- V11MnGa6N6 (space group #157): DFT-r2SCAN unit-cell volume (24 atoms) 281.3 Å³, volume per atom 11.72 Å³
- Ba7Bi3O2 (space group #139): r²SCAN+rVV10 unit cell volume 835.0 Å³, number of atoms in the cell 24
- Hg3ZnSTe3 (space group R3m): DFT-r2SCAN unit cell volume (hexagonal axes) 752.7 Å³, number of formula units Z 3, volume per atom 31.36 Å³
- HfSnGe2O8 (space group #65): DFT-PBEsol volume of the conventional unit cell (24 atoms) 260.8 Å³, volume per atom 10.87 Å³